Computed values

We ran DFT-PBEsol on 4H-carborundum (SiC) (P6₃mc) (started as P63mc) and found that its frequency of the lowest Γ-point optical mode (negative values denote imaginary frequencies) is 188.7 cm^-1, its average linear CTE at 300 K is 2.284 ppm/K, its basal-plane linear expansion coefficient α⊥ at 300 K is 2.242 ppm/K, its αc at 300 K is 2.369 ppm/K, its Grüneisen parameter at 300 K is 0.694 and its heat capacity at constant pressure (300 K) is 27.32 J/(mol K). As measured, SiC (P63mc) has a linear thermal expansion coefficient of 4 10⁻⁶/K (4H), a linear thermal expansion coefficient of 4.2 10⁻⁶/K (4H, in the basal plane), a linear thermal expansion coefficient of 4.68 10⁻⁶/K (4H, along c) and a heat capacity of 27.6 J/(mol K) (4H, 298 K). As measured, SiC (phase not stated) has a Grüneisen parameter of 0.76 (300 K).
We ran DFT-PBEsol on MgYPd₂ (Fm-3m) and found that its frequency of the lowest Γ-point optical mode (negative values denote imaginary frequencies) is 86.69 cm^-1, its average linear CTE at 300 K is 14.66 ppm/K, its Grüneisen parameter at 300 K is 2.003, its heat capacity at constant pressure (300 K) is 99.72 J/(mol K) and its entropy S at T = 298.15 K is 161.84 J/(mol K).
We ran PET-OMAD-S (machine-learned potential) on BaZrN₂ (P4/nmm) and found that its frequency of the lowest Γ-point optical mode (negative values denote imaginary frequencies) is 69.13 cm^-1, its average linear CTE at 300 K is 12.65 ppm/K, its Grüneisen parameter at 300 K is 2.025, its heat capacity at constant pressure (300 K) is 84.48 J/(mol K) and its entropy S at T = 298.15 K is 107.32 J/(mol K).
When Ti₆In₂O (Fm-3m) is calculated with DFT-PBEsol, the frequency of the lowest Γ-point optical mode (negative values denote imaginary frequencies) is 116.4 cm^-1, the average linear CTE at 300 K is 8.346 ppm/K, the Grüneisen parameter at 300 K is 1.460, the heat capacity at constant pressure (300 K) is 203.94 J/(mol K) and the entropy S at T = 298.15 K is 239.76 J/(mol K).
When BaYAgTe₃ (Cmcm) is calculated with PET-OMAD-S (machine-learned potential), the frequency of the lowest Γ-point optical mode (negative values denote imaginary frequencies) is 33.22 cm^-1, the average linear CTE at 300 K is 17.62 ppm/K, the Grüneisen parameter at 300 K is 1.434, the heat capacity at constant pressure (300 K) is 150.12 J/(mol K) and the entropy S at T = 298.15 K is 286.32 J/(mol K).
We ran DFT-PBEsol on silver mercuric iodide (Ag₂HgI₄) (P-42m) and found that its frequency of the lowest Γ-point optical mode (negative values denote imaginary frequencies) is 24.79 cm^-1, its average linear CTE at 300 K is 17.66 ppm/K, its Grüneisen parameter at 300 K is 0.735, its heat capacity at constant pressure (300 K) is 174.16 J/(mol K) and its entropy S at T = 298.15 K is 390.67 J/(mol K). As measured, Ag2HgI4 (I-4) has a heat capacity of 47.4 cal/(mol K) (298 K).
When pyrite-type SnN₂ is calculated with PET-OMAD-S (machine-learned potential), the frequency of the lowest Γ-point optical mode (negative values denote imaginary frequencies) is 147.5 cm^-1, the average linear CTE at 300 K is 5.781 ppm/K, the Grüneisen parameter at 300 K is 1.305, the heat capacity at constant pressure (300 K) is 51.15 J/(mol K) and the entropy S at T = 298.15 K is 44.85 J/(mol K).
We ran PET-OMAD-S (machine-learned potential) on Al₂BiSbO₈ (Cmmm) and found that its frequency of the lowest Γ-point optical mode (negative values denote imaginary frequencies) is 98.78 cm^-1, its average linear CTE at 300 K is 5.052 ppm/K, its Grüneisen parameter at 300 K is 1.035, its heat capacity at constant pressure (300 K) is 217.6 J/(mol K) and its entropy S at T = 298.15 K is 188.0 J/(mol K).
When fluorite calcium difluoride (CaF2) (started as fluorite) is calculated with DFT-r2SCAN, the frequency of the lowest Γ-point optical mode (negative values denote imaginary frequencies) is 272.8 cm^-1, the average linear CTE at 300 K is 16.48 ppm/K, the Grüneisen parameter at 300 K is 1.689, the heat capacity at constant pressure (300 K) is 66.63 J/(mol K) and the entropy S at T = 298.15 K is 66.57 J/(mol K). In experiments on CaF2 (Fm-3m), the linear thermal expansion coefficient is 19 10⁻⁶/K (fluorite, 273 to 373 K), the Grüneisen parameter is 1.7 (derived from expansion, compressibility and heat capacity), the heat capacity is 66.9 J/(mol K) (fluorite, 298 K) and the standard entropy is 68.87 J/(mol K) (fluorite, 298 K).
We ran DFT-r2SCAN on Al₅P₃Sb₂ (I-4m2) and found that its frequency of the lowest Γ-point optical mode (negative values denote imaginary frequencies) is 60.33 cm^-1, its average linear CTE at 300 K is 3.564 ppm/K, its Grüneisen parameter at 300 K is 0.524, its heat capacity at constant pressure (300 K) is 215.6 J/(mol K) and its entropy S at T = 298.15 K is 258.6 J/(mol K).
When Heusler VFe₂Ga is calculated with DFT-PBEsol, the frequency of the lowest Γ-point optical mode (negative values denote imaginary frequencies) is 217.2 cm^-1, the average linear CTE at 300 K is 8.146 ppm/K, the Grüneisen parameter at 300 K is 1.827, the heat capacity at constant pressure (300 K) is 91.08 J/(mol K) and the entropy S at T = 298.15 K is 96.72 J/(mol K).
We ran DFT-PBEsol on tungsten tetraboride (WB₄) (P6₃/mmc) and found that its frequency of the lowest Γ-point optical mode (negative values denote imaginary frequencies) is 94.51 cm^-1, its average linear CTE at 300 K is 4.008 ppm/K, its Grüneisen parameter at 300 K is 1.242, its heat capacity at constant pressure (300 K) is 71.90 J/(mol K) and its entropy S at T = 298.15 K is 54.40 J/(mol K).